DFT results

r²SCAN gives CoPt₂Ni₄ (space group No. 2) a volume of the unit cell (7 atoms) of 85.31 Å³.
r2SCAN+rVV10 predicts that BaAgTe₂ (space group No. 129) has a volume of the conventional unit cell (8 atoms) of 249.0 Å³.